Simulation summary

Formula & Space group & Theory & Result \\
\hline
tetragonal BaCaTi$_2$O$_6$ & P4/mmm & PET-OMAD-S (machine-learned potential) & unit cell volume (10 atoms) 119.4 Å³; volume per atom 11.94 Å³ \\
ThIrSb & F-43m & GGA-PBE & unit cell volume 308.5 Å³; number of formula units Z 4 \\
cubic K$_3$Ag$_4$F$_{12}$ & Im-3 & r2SCAN meta-GGA & unit cell volume (Z = 2) 616.4 Å³ \\
rhombohedral Cd$_2$Zn$_5$O$_7$ & R3m & vdW-DF-cx & unit cell volume (hexagonal axes) 545.7 Å³; number of formula units Z 3; volume per atom 12.99 Å³ \\
tetragonal BaAgTeF & P4/nmm & r2SCAN meta-GGA & unit cell volume 200.6 Å³; number of formula units Z 2 \\
hexagonal YFe & P6$_3$/mmc & HSE06 hybrid DFT & unit cell volume 80.00 Å³; number of formula units Z 2; volume per atom 20.00 Å³ \\
cubic Ba$_3$WS$_6$ & Fm-3m & PET-MAD-S 1.6 (machine-learned potential) & unit cell volume 1158 Å³; number of atoms in the cell 40; volume per atom 28.94 Å³ \\
orthorhombic SiTe (silicon monotelluride) & Cmc2$_1$ & MACE-MPA-0+D3(BJ) (machine-learned potential) & unit cell volume (Z = 4) 221.6 Å³ \\
antiperovskite Sr$_3$PbO & Pm-3m & GGA-PBEsol & unit cell volume 134.6 Å³; number of formula units Z 1; volume per atom 26.92 Å³ \\
orthorhombic GaSI & Pca2$_1$ & optB86b-vdW & unit cell volume (Z = 4) 363.1 Å³ \\
VNb2N3 & P-62m & GGA-PBEsol & unit cell volume (6 atoms) 59.51 Å³ \\
tetragonal Ca$_5$OSe$_4$ & I4/mmm & GGA-PBEsol & unit cell volume 465.1 Å³; number of formula units Z 2 \\
trigonal LaY & P3m1 & MACE-MPA-0 (machine-learned potential) & unit cell volume 139.6 Å³; number of atoms in the cell 4; volume per atom 34.91 Å³ \\
tetragonal CuPt & P4/mmm & AM05 & unit cell volume (Z = 1) 26.41 Å³; volume per atom 13.20 Å³ \\
fluorite cadmium(II) fluoride & Fm-3m & rSCAN & unit cell volume (Z = 4) 156.9 Å³; volume per atom 13.07 Å³ \\
monoclinic TiNbAl$_6$ & C2/m & optB88-vdW & unit cell volume 257.1 Å³; number of atoms in the cell 16; volume per atom 16.07 Å³ \\
Mo2RhCo & P4/mmm & r2SCAN meta-GGA & unit cell volume (Z = 1) 54.65 Å³; volume per atom 13.66 Å³ \\
monoclinic Fr$_2$K$_3$I$_2$Br$_3$ & C2/m & HSE06 hybrid DFT & unit cell volume (Z = 2) 951.8 Å³ \\
VBeB2 & Cmcm & r2SCAN meta-GGA & unit cell volume 123.2 Å³; number of formula units Z 4 \\
hexagonal V$_4$ZnC$_2$As & P-6m2 & r2SCAN meta-GGA & unit cell volume (Z = 1) 94.69 Å³ \\
tetragonal CsTaWO$_6$ & P4$_1$22 & r2SCAN meta-GGA & unit cell volume 560.9 Å³; number of atoms in the cell 36 \\
triclinic C$_{12}$H$_{14}$Cl$_4$N$_4$O$_2$Pt & P-1 & rVV10 & unit cell volume (Z = 1) 407.5 Å³ \\
monoclinic Al$_4$NP$_3$ & Cm & PBE0 & unit cell volume (Z = 2) 279.1 Å³ \\
rhombohedral Ba$_2$NiAsO$_6$ & R-3m & r2SCAN+U & unit cell volume (hexagonal axes, Z = 6) 781.2 Å³; volume per atom 13.02 Å³ \\